| formula | space group | case | method | remark | result |
|---|---|---|---|---|---|
| hexagonal IrPt2 intermetallic | P6_3/mmc | - | r2SCAN | - | volume 15 Å³ per atom |
| trigonal VSn3S4Te4 | P3m1 | Sb replacing S (Sb_S) (site 4 of 4), 1 in 12 | optB86b-vdW | doubtful: the cells may differ in a second way, such as a distortion that only some of them made, so their differences needn't come from the stated change | DOS near E_F (about ±0.4 eV) 0.640 states/eV per atom; spin polarization P close to the Fermi level 20.45 %; total magnetization of the cell 3.65 μ_B; maximum local spin moment 1.356 μ_B |